DFT results

1. MgNbB4 (P6/mmm), spin-orbit: if heavy: r2SCAN with the coupling to phonons Sommerfeld coefficient γ in r2SCAN, with any correction for spin-orbit coupling 6.12 mJ/(mol K²)
2. cubic Ru$_{2}$BeSi (#225), spin-orbit: if heavy: r2SCAN with the coupling to phonons Sommerfeld coefficient γ in r2SCAN, with any correction for spin-orbit coupling 8.59 mJ/(mol K²)
3. tetragonal HfTa$_{2}$N (#129): Eliashberg theory (on r2SCAN's linear response, with PBEsol's spin-orbit correction) Sommerfeld coefficient γ in r2SCAN, with any correction for spin-orbit coupling 8.59 mJ/(mol K²), superconducting temperature by anisotropic Eliashberg theory in r2SCAN, with any correction for spin-orbit coupling 2.7 K, electron-phonon coupling λ 0.60, superconducting temperature by isotropic Eliashberg theory 2.3 K, spread of the superconducting gap over the Fermi surface in r2SCAN, with any correction for spin-orbit coupling 63 %, London penetration depth without defects in r2SCAN, with any correction for spin-orbit coupling 56 nm
4. Au2ZnAl2 (Pmmn): Eliashberg theory (on r2SCAN's linear response, with PBEsol's spin-orbit correction) Sommerfeld coefficient γ in r2SCAN, with any correction for spin-orbit coupling 4.10 mJ/(mol K²), superconducting temperature by anisotropic Eliashberg theory in r2SCAN, with any correction for spin-orbit coupling 0.4 K, electron-phonon coupling λ in r2SCAN, with any correction for spin-orbit coupling 0.44, superconducting temperature by isotropic Eliashberg theory in r2SCAN, with any correction for spin-orbit coupling 0.3 K, London penetration depth without defects in r2SCAN, with any correction for spin-orbit coupling 36 nm, coherence length without defects in r2SCAN, with any correction for spin-orbit coupling 3007 nm
5. tetragonal LiTiNbPd (#129), spin-orbit: if heavy: r2SCAN with the coupling to phonons Sommerfeld coefficient γ in r2SCAN, with any correction for spin-orbit coupling 10.54 mJ/(mol K²)